PBEsol gives Pt9Ag5Au (#8) a cell volume V of 465.4 Å³, a number of atoms in the cell of 30 and a volume per atom of 15.51 Å³. HSE12 predicts that CoPd7 (Fm-3m) has a unit cell volume (32 atoms) of 473.1 Å³. r²SCAN gives RbAgZrS3 (#36) a unit cell volume of 595.9 Å³ and a number of formula units Z of 4. PET-OMat-S (machine-learned potential) predicts that Rb2Sr2Cl3I3 (#47) has a unit cell volume of 455.1 Å³ and a number of atoms in the cell of 10. r²SCAN predicts that Zr3GeAs (#63) has a unit-cell volume of 424.0 Å³ and a number of formula units Z of 4. r2SCAN+rVV10 gives Ba2Rh3 (#164) a conventional cell volume of 156.0 Å³, a number of formula units Z of 1 and a volume per atom of 31.20 Å³. MACE-MPA-0 (machine-learned potential) predicts that Cu2GaAlS4 (I-42m) has a cell volume (16 atoms) of 304.1 Å³. optB86b-vdW predicts that InOCl (#59) has a unit cell volume (6 atoms) of 118.5 Å³. r2SCAN+rVV10 predicts that Sr(SH)Br (#186) has a volume of the unit cell of 226.9 Å³, a number of formula units Z of 2 and a volume per atom of 28.36 Å³. PBEsol gives Co2Ru2NiAg (#38) a unit-cell volume of 148.8 Å³ and a number of formula units Z of 2. r²SCAN gives Ag6(AsF6)F6 (#148) a unit cell volume (hexagonal axes, Z = 3) of 884.6 Å³. PBE predicts that ZnCdCr4S8 (#216) has a unit-cell volume of 1055 Å³ and a number of atoms in the cell of 56. PET-OMat-S+D3(BJ) (machine-learned potential) gives AlGaSe4 (#1) a volume of the unit cell of 149.4 Å³ and a number of atoms in the cell of 6. r2SCAN+rVV10 predicts that YWB4 (#65) has a cell volume V (24 atoms) of 253.4 Å³. r2SCAN+rVV10 predicts that Cu2CrSe4 (#121) has a cell volume V (Z = 2) of 305.2 Å³ and a volume per atom of 21.80 Å³. PBEsol predicts that Ca2FeH6 (#225) has a volume of the conventional unit cell of 332.9 Å³, a number of formula units Z of 4 and a volume per atom of 9.248 Å³.